PtCu3Zn4 (Pmma) by r2SCAN => plasma frequency 6.91 eV, rms Fermi velocity 9.14 ×10⁵ m/s, resistivity times mean free path 9.89 ×10⁻¹⁶ Ω m², lowest plasma frequency 6.55 eV, highest plasma frequency 7.33 eV, resistivity times mean free path along best axis 9.19 ×10⁻¹⁶ Ω m²
orthorhombic Al3CoZr (Pnma, no. 62) by r2SCAN => mean interband ε2 from 800 to 2500 nm 28
KLi2P (Pmmn) by HSE06 => volume 22 Å³ per atom
La2Mg (I4/mmm) by r2SCAN => plasma frequency 3.42 eV, rms Fermi velocity 4.81 ×10⁵ m/s, resistivity times mean free path 21.3 ×10⁻¹⁶ Ω m², lowest plasma frequency 3.33 eV, highest plasma frequency 3.58 eV, resistivity times mean free path along best axis 20.2 ×10⁻¹⁶ Ω m²
tetragonal CuPd6W (P4/mmm, no. 123) by r2SCAN => width of hyperbolic range 0.00 eV, mean interband ε2 from 800 to 2500 nm 51
Fe5Co (C2/m) by r2SCAN => elastic constant (C44) 131 GPa, elastic constant (C55) 97.5 GPa, elastic constant (C66) 117 GPa, elastic constant (C15) -29.9 GPa, elastic constant (C25) 0.3 GPa, elastic constant (C35) 40.8 GPa
tetragonal Co3P (P4/nmm, no. 129) by PBEsol => bulk modulus 242 GPa
monoclinic SnGeO4 (C2/m, no. 12), neutral point defect V(Ge), 36-atom cell by HSE06 => calculated widest gap near the Fermi level 1.789 eV, calculated gap between filled and empty levels 1.789 eV, net spin moment of the cell 4 μB, largest spin moment on one atom 0.870 μB